Simulation summary

HgCaSi in P63/mmc, #194 was studied in r2SCAN+rVV10, where its total magnetic moment per formula unit equals 0.00 Bohr magnetons.